{"compound": "Na4CuO3", "space_group": "Cc", "method": "Boltzmann equation in the hybrid HSE06", "remark": "without scattering by spins", "κL anisotropy (max/min) at 300 K from the HSE06 phonon BTE": 1.17, "lattice thermal conductivity along the least conductive direction at 300 K (BTE, HSE06) [W m⁻¹ K⁻¹]": 1.14, "orientation-averaged phonon thermal conductivity at 300 K calculated with the HSE06 hybrid functional [W m⁻¹ K⁻¹]": 1.23}